GGA-PBEsol predicts that ZrWSi [Ima2] has a volume of the conventional unit cell of 196.0 Å³ and a number of atoms in the cell of 12.

rigid-ion Morse (force field) predicts that akimotoite (MgSiO3) [R-3] has a volume of the conventional unit cell (hexagonal axes) of 277.7 Å³ and a number of atoms in the cell of 30.

r²SCAN gives Ta7C [C2/m] a volume of the conventional unit cell (Z = 2) of 267.4 Å³.

PET-OMat-S (machine-learned potential) predicts that CsK2Cu3As2 [R-3m] has a volume of the conventional unit cell (hexagonal axes) of 641.9 Å³, a number of formula units Z of 3 and a volume per atom of 26.75 Å³.

GGA-PBEsol gives Fe4CoNi2 [Fmm2] a volume of the conventional unit cell (Z = 4) of 304.5 Å³.

PBEsol+D3 gives CO2 [Pna21] a volume of the conventional unit cell of 89.08 Å³, a number of formula units Z of 4 and a volume per atom of 7.423 Å³.

mBEEF gives TaNbRu4Pt2 [I4/mmm] a volume of the conventional unit cell of 229.9 Å³ and a number of atoms in the cell of 16.

r2SCAN+rVV10 predicts that BaAg2GeTe3Se [P1] has a volume of the conventional unit cell (Z = 1) of 245.0 Å³.

DFT-LDA predicts that TiVB2C [R-3m] has a volume of the conventional unit cell (hexagonal axes, Z = 6) of 249.6 Å³.

GGA-PBEsol predicts that TaVGe [P-62m] has a volume of the conventional unit cell of 135.1 Å³ and a number of formula units Z of 3.

r2SCAN+rVV10 predicts that C8H20N2O4 [P-1] has a volume of the conventional unit cell (68 atoms) of 542.0 Å³ and a volume per atom of 7.970 Å³.

r²SCAN predicts that Zr4GaSi3 [Cm] has a volume of the conventional unit cell (16 atoms) of 288.0 Å³.

r²SCAN predicts that Bi15V16AsO64 [I-4m2] has a volume of the conventional unit cell (Z = 2) of 2721 Å³.

r²SCAN predicts that Ba3Sb2O8 [R-3m] has a volume of the conventional unit cell (hexagonal axes) of 684.5 Å³ and a number of atoms in the cell of 39.

GGA-PBE predicts that Mg14SiGeN12 [I222] has a volume of the conventional unit cell of 661.4 Å³ and a number of atoms in the cell of 56.

GGA-PBEsol predicts that Ag2BrCl [P4/mmm] has a volume of the conventional unit cell of 86.63 Å³ and a number of formula units Z of 1.

r²SCAN gives LiCm5S8 [I-4] a volume of the conventional unit cell of 604.8 Å³, a number of atoms in the cell of 28 and a volume per atom of 21.60 Å³.

r2SCAN+rVV10 predicts that La2Lu2SiGeO [I4mm] has a volume of the conventional unit cell (14 atoms) of 321.2 Å³.

r2SCAN+rVV10 predicts that NaBa2CeSe4 [P2/m] has a volume of the conventional unit cell of 252.3 Å³ and a number of formula units Z of 1.

r²SCAN gives Ti2CrSn4 [C2/m] a volume of the conventional unit cell (84 atoms) of 1851 Å³ and a volume per atom of 22.04 Å³.

r²SCAN predicts that Sr5Au2O8 [I4/mmm] has a volume of the conventional unit cell (30 atoms) of 451.2 Å³.

r²SCAN predicts that LiGdMg6Ga8Al8O32 [P1] has a volume of the conventional unit cell of 549.9 Å³ and a number of atoms in the cell of 56.

PET-OMat-S (machine-learned potential) predicts that AgY2Ge2 [P4/mbm] has a volume of the conventional unit cell of 219.1 Å³ and a number of formula units Z of 2.

PBE+D3(BJ) gives MgCdNF [P3m1] a volume of the conventional unit cell (4 atoms) of 61.22 Å³.

DFT-LDA gives rock-salt HfN [Fm-3m] a volume of the conventional unit cell of 89.09 Å³ and a number of atoms in the cell of 8.

GGA-PBE predicts that TmOBr [P4/nmm] has a volume of the conventional unit cell (6 atoms) of 136.4 Å³.

r²SCAN gives In2Al6Sb5As3 [P3m1] a volume of the conventional unit cell (16 atoms) of 453.5 Å³.

r²SCAN gives Pd9ZnSb2 [P4/mmm] a volume of the conventional unit cell (12 atoms) of 187.8 Å³.

EAM (force field) predicts that Fe2PdNi2 [P4/mbm] has a volume of the conventional unit cell of 122.7 Å³ and a number of formula units Z of 2.

r²SCAN gives Cm(SO4)Cl [P21/c] a volume of the conventional unit cell (28 atoms) of 414.7 Å³ and a volume per atom of 14.81 Å³.

SevenNet-l3i5 (machine-learned potential) predicts that Mn3AlC [Pm-3m] has a volume of the conventional unit cell (Z = 1) of 55.22 Å³.

r²SCAN gives Sc2Ag3Ge3 [Amm2] a volume of the conventional unit cell (32 atoms) of 584.0 Å³.